{"formula": "ordered Zn₀.₅Hg₀.₅Se₀.₅Te₀.₅", "sg": "Pmm2", "xc": "PET-OMat-S (machine-learned potential)", "cell volume V [Å³]": 120.0, "number of atoms in the cell": 4}
{"formula": "ReThB₄", "sg": "Cmmm", "xc": "r2SCAN", "cell volume V (24 atoms) [Å³]": 267.6, "volume per atom [Å³]": 11.15}